{"compound": "AlBN2", "space_group": "P-4m2", "method": "r²SCAN-L", "conventional cell volume [Å³]": 32.34, "number of atoms in the cell": 4}
{"compound": "Cd2PbSSe2", "space_group": "Cm", "method": "LDA", "cell volume [Å³]": 345.9, "number of atoms in the cell": 12}